First-principles data

Task: estimate the the study of adsorption in HSE06 (starting from r2SCAN's structures) result for Be1 Hf6 N4(10-1) [C2/m].
Answer: adsorption energy of O by HSE06 -2.615 eV

Q: What does r2SCAN meta-GGA give for C1 Co1 Ga1 Sc2 [P4/mmm]?
A: The Neel temperature is 340 K, the mean field temperature is 547 K and the magnon bandwidth is 336 meV.

Task: estimate the r2SCAN+rVV10 shifted to the HSE06 gap result for C16H16N2O4 [P-1].
Answer: onset of direct absorption at 1 per μm 3.99 eV, calculated onset above band gap 0.16 eV, onset of direct absorption at 10 per μm 4.05 eV, direct absorption at 589 nm 0.00 per μm and efficiency of an ideal solar cell 0.5 μm thick by direct absorption 0.0 %

Task: estimate the rev-vdW-DF2 result for Al1 Ga1 S2 Se1 [Cmc21].
Answer: mean electron mass 0.41 m_e

Task: estimate the r2SCAN meta-GGA result for Ti2V5W5 [P3m1].
Answer: magnetisation 0.26 T and spin polarisation at Fermi level -12 %

Q: What does r2SCAN meta-GGA give for N4 Ti1 Zr3 [Pm-3m]?
A: The density is 6.80 g/cm³, the energy above competing phases is 62 meV/atom, the cohesive energy is 6.99 eV/atom and the states at Fermi level is 0.39 per eV per atom.

Q: What does r2SCAN meta-GGA give for Ag9 In2 Sr3 [Immm]?
A: The volume is 23.4 Å³/atom.

Q: What does r2SCAN meta-GGA give for Al2 S1 Si1 [I-42d] (temp. 300 K)?
A: The lattice thermal conductivity is 24 W/(m K), the isotopically pure lattice thermal conductivity is 24 W/(m K), the lattice thermal conductivity in 100 nm grains is 12 W/(m K), the lattice thermal diffusivity is 15 mm²/s, the isochoric heat capacity is 1.62 MJ/(m³ K) and the heat capacity weighted anharmonic linewidth percent of frequency is 0.85.

Task: estimate the r2SCAN with HSE06 band edges result for a Ba antisite on the Hf site in Ba2 Hf3 O8 [C2/m] (Wyck. 4h, x/a = 0, y/b = 0.26, z/c = 0.5).
Answer: transition level above valence band (-1/-2) 1.72 eV and transition level below conduction band (-1/-2) 3.98 eV

Task: estimate the r2SCAN meta-GGA result for FeCrZrP metallic glass (atomic ratio Fe:Cr:Zr:P = 53:18:9:20) (remark: a learned potential made the glass).
Answer: harmonic heat capacity (500 K) 0.452 J/(g K) and harmonic heat capacity (600 K) 0.456 J/(g K)

Q: What does DFT (PBEsol) give for Cs1 Fr3 H4 Pt2 [Amm2]?
A: The volume is 25.7 Å³/atom.

Task: estimate the DFT (PBEsol) result for In1 O2 Y1 [P63/mmc].
Answer: density of states within about 0.2 eV of the Fermi level 0.204 states/eV per atom, shear modulus (Hill average) 37.10 GPa, Young's modulus (Hill average) 100.1 GPa, elastic constant C11 151.4 GPa, elastic constant C12 72.16 GPa and elastic constant C13 81.04 GPa